Simulation summary

Q: What does DFT (PBEsol) give for tetragonal La2NP (space group P4/nmm) (at 2 GPa)?
A: The volume per atom is 22.7 Å3/atom.